DFT results

wurtzite AlN in No. 186, [0001]–[11-20] shear strain: +1.12% / DFT-PBEsol / wavenumber of the lowest-lying optical phonon at the Brillouin zone centre (negative if imaginary) 235.4 cm-1 / average electronic part of the relative permittivity 4.564 / directionally averaged long-wavelength refractive index 2.136; vs expt.: unstrained AlN (P63mc): electronic permittivity = 4.6, refractive index = 2.15 (infrared)
InNaTe2 in No. 140 / r²SCAN+rVV10 / F_vib including zero-point energy at 50 K 16 meV per atom / F_vib including zero-point energy at 100 K 7 meV per atom / F_vib including zero-point energy at 200 K -25 meV per atom / F_vib including zero-point energy at 298 K -70 meV per atom / F_vib including zero-point energy at 600 K -250 meV per atom / F_vib including zero-point energy at 1000 K -549 meV per atom